Experimental results

composition, source, cell volume [Å³]
"CuFe2O4 (cubic spinel, Fd-3m, Z = 8, quenched)", measured, 590.4